Q: What does DFT-r2SCAN give for hexagonal WFeLa₃O₆S₃ (space group P6₃/m)?
A: The La 5d electron count per atom (filled states) is 1.2, the occupied La 5d band center relative to the valence band maximum is -3.61 eV, the La 4f electron count per atom (filled states) is 0.2, the occupied La 4f band center relative to the valence band maximum is -2.51 eV, the Fe 3d electron count per atom (filled states) is 6.2 and the occupied Fe 3d band center relative to the valence band maximum is -4.15 eV.

Task: estimate the r2SCAN+rVV10 result for Ni2HfZrS6 (space group P3m1) (remark: the magnetic order is undecided).
Answer: total magnetic moment per atom 0.02 μB per atom

Task: estimate the r2SCAN+rVV10 result for rhombohedral rubidium yttrium neptunium sulfide Rb₄YNp₃S₈ (space group R3̄m).
Answer: S 3p electron count per atom (filled states) 4.8 and occupied S 3p band center relative to the valence band maximum -3.28 eV

Task: estimate the DFT-r2SCAN result for orthorhombic Sr₈Pt₂Au₃ intermetallic (space group Cmmm).
Answer: worst-axis ρ0λ 42.5 ×10⁻¹⁶ Ω m²

Q: What does DFT-r2SCAN give for rhombohedral La₃Pt₈Ga intermetallic (space group R3m)?
A: The intensity reflection coefficient at 450 nm is 53 %, the intensity reflection coefficient at 550 nm is 54 %, the intensity reflection coefficient at 633 nm is 52 % and the intensity reflection coefficient at 650 nm is 51 %.

Q: What does DFT-HSE06 give for monoclinic FeAgP₂O₇ (space group P2₁/c)?
A: The computed energy gap is 3.42 eV.

Task: estimate the DFT-r2SCAN result for Y2Rh5CuSi2 (space group P4/mbm).
Answer: volume-normalised absorption cross-section of a small spherical particle in water over 400–700 nm 17 μm²/μm³ and volume-normalised absorption cross-section of a small spherical particle in water over 700–1350 nm 4.2 μm²/μm³

Task: estimate the DFT-HSE06 result for Tl2Te (space group P-3m1) (+4.5% biaxial strain in the (0001) plane, other dimensions held) (remark: doubtful: two programs disagree under PBEsol).
Answer: computed energy gap 0.70 eV

Q: What does DFT-r2SCAN give for LaPdZn6 (space group P4/mmm)?
A: The interband part of Im ε(ω) at a photon energy of 3 eV is 7.5 and the interband part of Im ε(ω) at a photon energy of 5 eV is 5.8.

Task: estimate the DFT-r2SCAN result for tetragonal EuPb intermetallic (space group P4/mmm).
Answer: DOS at the Fermi level 0.42 per eV per atom

Q: What does DFT-r2SCAN give for BaAuPuS3 (space group Cmcm)?
A: The energy above the convex hull is 40 meV/atom, the atomization energy per atom is 4.67 eV/atom, the ρ is 7.48 g/cm3 and the formation energy with SOC is -1.727 eV/atom.

Task: estimate the HSE06+D3 result for a sheet of LuOBr (two layers, parallel, Br over O).
Answer: electron affinity (EA) 2.83 eV